Q: What does r2SCAN give for the 193Ir Mössbauer spectrum of Y4Ir7Sn6 in Im-3m?
A: The mean isomer shift against Ir metal is -0.53 mm/s.

Q: What does r2SCAN give for the 193Ir Mössbauer spectrum of NiRu2Ir3 in C2/m?
A: The mean isomer shift against Ir metal is 0.66 mm/s.

Q: What does r2SCAN give for the 193Ir Mössbauer spectrum of LaIr2Ga2 in P4/nmm?
A: The mean isomer shift against Ir metal is 0.52 mm/s.

Task: estimate the r2SCAN result for 193Ir Mössbauer spectroscopy of tetragonal intermetallic MnNiIr₆ in P4/mmm, tetragonal.
Answer: mean isomer shift against Ir metal 0.42 mm/s